DFT results

With HSE06, we obtain for the Al5P3AsSb (11-20) surface [R3m] (8.0 Å film) a calculated band gap of 1.50 eV.
With HSE06, we obtain for Tm4Si2O7S3 [I41/amd] (remark: 4f levels left out) a calculated band gap of 3.65 eV.
Calculations on ordered Mg0.5Hg0.5Te [P3m1] with HSE06 yield a calculated band gap of 1.00 eV.
With M06-SX, we obtain for Li2CdZnAs2 [R3m] a calculated band gap of 1.07 eV.
With HSE06, we obtain for Sc6As2SeS3 [C2/m] a calculated band gap of 0.00 eV.
With rev-vdW-DF2, we obtain for Ti4S6TeSe [Cm] a calculated band gap of 0.00 eV.
Calculations on SrMgSnSe4 [Fdd2] with HSE06 yield a calculated band gap of 2.85 eV. In experiments on SrMgSnSe4 (orthorhombic), the band gap is 1.8 eV.
With LDA (VWN), we obtain for NbNiNO [P4/nmm] a calculated band gap of 0.00 eV.
Calculations on Tl2PbP2O7 [R32] with HSE06 yield a calculated band gap of 3.59 eV.
With PBEsol, we obtain for wakefieldite (yttrium orthovanadate) (+1.5% shear strain between [001] and [100]) a calculated band gap of 2.92 eV. When unstrained YVO4 (I41/amd) is measured, the band gap is 3.7 eV (host lattice of activated phosphor).
Calculations on Ba2GaO3 [P21] with r2SCAN yield a calculated band gap of 1.90 eV.
Calculations on RaCd2As2 [P-3m1] with HSE06 yield a calculated band gap of 0.70 eV.
Calculations on yttrium orthoferrite [R-3c] with SCAN+rVV10 yield a calculated band gap of 0.00 eV. As measured, YFeO3 (Pnma) has a band gap of 2.58 eV (indirect, n-type).
With HSE06, we obtain for TaS2 [R-3m] a calculated band gap of 0.00 eV.
Calculations on calcium nitride fluoride [R3m] with HSE06 yield a calculated band gap of 2.85 eV.
With HSE06, we obtain for Ba3In2Te6 [C2/c] a calculated band gap of 2.10 eV.
Calculations on SmCu4Ag [F-43m] with r2SCAN (remark: 4f levels left out) yield a calculated band gap of 0.00 eV.
With HSE06, we obtain for C30H24N6 [P-1] a calculated band gap of 2.54 eV.
With HSE06, we obtain for Mn3Fe3Pt2Ni2 [P4mm] (at 3 GPa) a calculated band gap of 0.00 eV.
With PBE0, we obtain for mercurous fluoride [I4/mmm] a calculated band gap of 3.56 eV.
With PBEsol, we obtain for strontium peroxide [Immm] (+2% uniaxial strain along [100], other dimensions held) a calculated band gap of 2.05 eV.
With r2SCAN+U, we obtain for orthorhombic copper(II) tantalate [Pmmm] a calculated band gap of 1.72 eV. In the lab, CuTa2O6 (phase not stated) shows a band gap of 2.4 eV (approximate).
With DD-r2SCANH with spin-orbit coupling, we obtain for BiScSe3 [Pnma] a calculated band gap of 1.41 eV.
With HSE06, we obtain for PrUO4 [R-3m] (remark: 4f levels left out) a calculated band gap of 2.79 eV.